1. yttrium cobalt iridium silicide (Y2CoIrSi4) (space group Amm2): r²SCAN main component Vzz of the EFG tensor at Co 1.27 ×10²¹ V/m², asymmetry parameter of the electric field gradient at Co 0.94, magnitude of CQ(Co) 12.9 MHz, highest pure quadrupole resonance frequency of cobalt 2.51 MHz
2. Cs2SrP2O7 (space group C2/c): r²SCAN energy above hull (E_hull) 0.0 meV/atom, cohesive energy 5.21 eV atom⁻¹, volumetric mass density 4.20 g/cm3
3. intermetallic ZrTiGa (space group P6_3/mmc): r²SCAN main component Vzz of the EFG tensor at Zr 2.72 ×10²¹ V/m², asymmetry parameter of the electric field gradient at Zr 0.00, magnitude of CQ(Zr) 11.6 MHz, highest pure quadrupole resonance frequency of zirconium 3.47 MHz, main component Vzz of the EFG tensor at Ti 4.78 ×10²¹ V/m², asymmetry parameter of the electric field gradient at Ti 0.00
4. monolayer ZrNBr stacked on monolayer In2Se3-oct: r2SCAN+rVV10 with HSE06 band edges CBO (ZrNBr relative to In2Se3-oct) 0.960 eV
5. alpha-stannous sulfide, N_S center: HSE06 acceptor level (0/−1) above Ev 0.00 eV, acceptor level (0/−1) below Ec 1.18 eV
6. strontium zinc phosphide (Sr2ZnP2) (space group Ibam), V_Sr center: r2SCAN+rVV10 with HSE06 band edges transition level (+2/0) above Ev 0.17 eV, transition level (+2/0) below Ec 1.23 eV, transition level (0/−2) above Ev 0.29 eV, transition level (0/−2) below Ec 1.11 eV
7. BaMn2P2 (space group I4/mmm): r²SCAN mean Ba Bader volume 26.6 Å³, mean Mn Bader volume 12.9 Å³, mean P Bader volume 27.1 Å³
8. Eu4Ge3Si (space group Pmm2): r²SCAN site-resolved magnetic moment (Si) -0.05 μB
9. indium telluride (In5Te) (space group Cmmm): r²SCAN ε1 at 633 nm -22, imaginary part of the dielectric function at 633 nm 22
10. ZnMn2GeO6 (space group R3): r2SCAN+U hole effective density of states (Nv) at 300 K 1.3e+20 per cm³, splitting between the top valence band and the next same-spin band 0.26 eV, absolute VBM↑–VBM↓ separation 1.75 eV
11. lithium thallium chloride (LiTlCl2) (space group Cmcm), (010) plane strained biaxially by +3%, remaining dimensions unchanged: r²SCAN (remark: without LO-TO splitting) highest-frequency Γ mode without LO–TO splitting 343 cm⁻¹
12. SrHfPdAs2 (space group I-4m2): HSE06 minimum optical phonon frequency ω_min at the Γ point (imaginary modes negative) 63.11 cm⁻¹